PET-OMat-S (machine-learned potential) predicts that the (1 1 0) surface of tetragonal Co3 Ir4 Ru1 (No. 123) (film thickness 9.3 Å) has a surface energy of 2.79 J/m2.

r²SCAN+U predicts that orthorhombic Co1 Mg1 O4 Sn1 (No. 74) has a magnitude of the spin contribution to the cobalt magnetic moment in the presence of SOC of 2.61 μ_B.

r²SCAN shifted to the HSE06 gap gives monoclinic Cl4 Ga1 Li1 (No. 14) a direct optical absorption onset E_onset at 1 μm⁻¹ of 6.10 eV, a calculated optical absorption onset relative to Eg of 0.05 eV, a direct optical absorption onset E_onset at 10 μm⁻¹ of 6.56 eV, a direct absorption coefficient at 589 nm of 0.00 per μm and a theoretical maximum power conversion efficiency of a 0.5 μm thick solar cell from direct absorption of 0.0 %.

r²SCAN with HSE06 band edges predicts that Y vacancy in YScO2Se (P21/m) (remark: further charges may be stable) has a charge-state transition level (-/+) referenced to the VBM of 0.54 eV, a charge-state transition level (-/+) under the CBM of 2.71 eV, a charge-state transition level (3-/2-) referenced to the VBM of 0.93 eV and a charge-state transition level (3-/2-) under the CBM of 2.31 eV.

r²SCAN predicts that the (0001) surface of trigonal As1 Co1 Ni1 O6 (No. 163) (terminated by half a layer of Ni, with 3 O beneath) has a work function of 6.59 eV.

HSE06+SOC predicts that orthorhombic Mo1 P2 (No. 36) has a Seebeck coefficient Sa of the undoped material at 300 K of 7 uV/K, a Seebeck coefficient Sa of the undoped material at 600 K of 8 uV/K, a Seebeck coefficient Sa of the undoped material at 900 K of 7 uV/K, an undoped b-axis Seebeck coefficient at 300 K of -18 uV/K, an undoped b-axis Seebeck coefficient at 600 K of -33 uV/K and an undoped b-axis Seebeck coefficient at 900 K of -44 uV/K.

r²SCAN gives monoclinic Ag2 F8 Rh1 Tl1 (No. 10) a calculated energy band gap of 0.45 eV.

MACE-MPA-0 (machine-learned potential) predicts that rhombohedral Hf1 Na2 O6 Te1 (No. 148) has a lowest ω_opt(Γ) (< 0 if imaginary) of 65.30 cm⁻¹.

r²SCAN gives LaIr2As2 (P4/nmm) a R at λ = 450 nm of 43 %, a R at λ = 550 nm of 46 %, a R at λ = 633 nm of 48 % and a R at λ = 650 nm of 47 %.

r²SCAN+SOC predicts that mobile holes (h⁺) in chalcopyrite ZnGeSb2 (remark: The undoped crystal's own electrons and holes change the coefficient by 10 μV/K or more up to 10¹⁸ per cm³ at 300 K, up to 10¹⁹ at 600 K and up to 10²⁰ at 900 K, and the second set's often at heavier doping and lower temperature too. Those values, of which some even have their sign reversed, hang on the gap, and on giving electrons and holes the same relaxation time. r2SCAN usually makes a gap too narrow. HSE06 gives these bands a gap of 0.47 eV) has a peak relaxation-time-normalized power factor at 300 K of 4.6 ×10¹⁰ W/(m K² s), a peak relaxation-time-normalized power factor at 600 K of 17 ×10¹⁰ W/(m K² s) and a peak relaxation-time-normalized power factor at 900 K of 36 ×10¹⁰ W/(m K² s).

r²SCAN predicts that orthorhombic Ga4 O8 Pb1 Sr1 (No. 44) has an energy separation between the two highest valence bands of 0.06 eV.

r²SCAN+rVV10 gives amorphous C91H9 at 2.375 g/cm³ (remark: a learned potential made the glass) a glass-limit thermal conductivity at 300 K from Cahill's formula of 1.9 W/m·K, a high-temperature limit of the Cahill-Pohl minimum thermal conductivity of 3.8 W/m·K, a speed of sound (longitudinal) of 12.4 km/s and a transverse sound velocity vt of 7.23 km/s.

r²SCAN predicts that monoclinic Cu1 Mn1 O8 P2 (No. 11) has a calculated energy band gap of 0.45 eV.

a learned potential, harmonic, on a structure that the potential relaxed and DFT didn't predicts that cubic La3 O1 Zr1 (No. 221) has a minimum optical mode frequency at Γ from a machine-learning force field (MLFF, imaginary modes negative) of 91 cm⁻¹, an ω_max(Γ) (MLIP, no LO-TO splitting) of 328 cm⁻¹, a lowest vibrational wavenumber among modes that double the unit cell (machine-learned force field, negative when imaginary) of 38 cm⁻¹, an imaginary soft-mode frequency from an ML potential (most negative value, 0 if none) of 0 cm⁻¹, a highest phonon frequency from a machine-learned interatomic potential of 365 cm⁻¹ and a mean phonon frequency ⟨ω⟩ (MLIP) of 146 cm⁻¹.

r²SCAN gives orthorhombic Ba4 La1 Nb3 O12 (No. 42) a magnetic moment per atom of 0.00 μB per atom.

HSE06 gives trigonal Br7 Sb3 Se1 (No. 156) a calculated energy band gap of 2.33 eV.